Calculated properties

We ran r²SCAN+rVV10 on SiClF2 (P2_1/c) and found that its conventional cell volume is 612.2 Å³ and its number of formula units Z is 8.